Ag2ZnGeTeS3 (space group Cm)
functional: Boltzmann equation in r2SCAN
fraction of the phonon thermal conductivity carried by interband tunneling at room temperature (r2SCAN BTE): 13.43 %
ratio of maximum to minimum directional lattice thermal conductivity at room temperature from the Boltzmann transport equation with the r2SCAN functional: 2.01
lowest principal lattice thermal conductivity at room temperature from the phonon Boltzmann equation with r2SCAN force constants: 0.67 W/(m·K)
mean relative phonon linewidth at room temperature (BTE, r2SCAN): 4.92 %
isotropic average of the lattice thermal conductivity at room temperature at the r2SCAN level: 1.02 W/(m·K)

AgCuCdSiTe4 (space group I-4, #82)
functional: Boltzmann equation in r2SCAN+rVV10
fraction of the phonon thermal conductivity carried by interband tunneling at room temperature (r2SCAN BTE): 4.21 %
κL,max/κL,min (r2SCAN+vdW, 300 K): 1.18
lattice thermal conductivity along the least conductive direction at room temperature (dispersion-corrected r2SCAN): 1.77 W/(m·K)
mean relative phonon linewidth at room temperature (dispersion-corrected r2SCAN): 3.0 %
directionally averaged lattice thermal conductivity κL at room temperature from the r2SCAN phonon BTE: 1.98 W/(m·K)

Ag2CdSiS4 (space group I-42m, #121)
functional: Boltzmann equation in r2SCAN
fraction of the phonon thermal conductivity carried by interband tunneling at room temperature (r2SCAN BTE): 25.89 %
ratio of maximum to minimum directional lattice thermal conductivity at room temperature from the Boltzmann transport equation with the r2SCAN functional: 1.36
lowest principal lattice thermal conductivity at room temperature from the phonon Boltzmann equation with r2SCAN force constants: 0.49 W/(m·K)
mean relative phonon linewidth at room temperature (BTE, r2SCAN): 6.44 %
directionally averaged lattice thermal conductivity κL at room temperature from the r2SCAN phonon BTE: 0.61 W/(m·K)

SbAsTe3 (space group Pnma)
functional: Boltzmann equation in r2SCAN+rVV10
fraction of the phonon thermal conductivity carried by interband tunneling at room temperature (r2SCAN BTE): 18.23 %
mean relative phonon linewidth at room temperature (BTE, r2SCAN): 4.06 %
directionally averaged lattice thermal conductivity κL at room temperature from the r2SCAN phonon BTE: 0.82 W/(m·K)